| crystal | symmetry | system | functional | remark | formation energy from the elements [eV/atom] |
|---|---|---|---|---|---|
| Cs3SrCd2Br9 | P-3m1 | - | r2SCAN+rVV10 | - | -1.74 |
| Ni9IrGa2 | P4/mmm, tetragonal | - | r2SCAN | - | -0.17 |
| AgLiMnAsTe4 | I-4, tetragonal | - | BEEF-vdW | - | -0.22 |
| Ba2Pt(OH)8 | Pbca, orthorhombic | - | r2SCAN | - | -1.51 |
| YAgAl | P-62m, hexagonal | - | LDA | doubtful: it includes the strain energy of another functional's geometry | -0.49 |
| IrCo8 | I4/mmm | - | PBEsol | - | 0.04 |
| Nb2Ir3Ru3 | P-6m2, hexagonal | SL with (m, n) = (1, 1) | MACE-MPA-0 (machine-learned potential) | - | -0.39 |
| La4PS7 | P-4m2 | - | GAM | doubtful: it includes the strain energy of another functional's geometry | -1.30 |